Simulation summary

Calculations on MnPtAl (P63/mmc) with r²SCAN yield a product of resistivity and electron mean free path along the least favourable axis of 11.6 ×10⁻¹⁶ Ω m² and a current spin polarization of 35 %.
With r²SCAN, we obtain for Sr2Rh3CuSn4 (P-4m2) a product of resistivity and electron mean free path along the least favourable axis of 36.1 ×10⁻¹⁶ Ω m².